Calculated properties

Ni₂ZrHf₂Si₃ (space group C2/m) | PBEsol | K0 177 GPa
Pd₂GeO₆ (space group C2/m) | r2SCAN+rVV10 | K0 86 GPa
RuRh4Al5 (space group P4/mmm) | r2SCAN | K0 216 GPa
spinel-type K₂HgC₄N₄ | vdW-DF2 | K0 17 GPa
Ti₇NiO₁₆ (space group P-1) | r2SCAN | K0 228 GPa
Sn₅Fe₁₀Nb₃Ti₂ (space group Immm) | r2SCAN | K0 142 GPa
Pd₅Ge (space group Cmmm) | r2SCAN | K0 177 GPa
Hf₃KO₂N₂ (space group R-3m) | r2SCAN+rVV10 | K0 174 GPa
AgRuBa₂N (space group P4/mmm) | r2SCAN+rVV10 | K0 65 GPa
Hf₂N₂S (space group Immm) | r2SCAN+rVV10 | K0 147 GPa
Sn₄Mg₂La₃ (space group C2/m) | r2SCAN | K0 55 GPa
Al₃CuDy (space group I4mm) | PBEsol | K0 95 GPa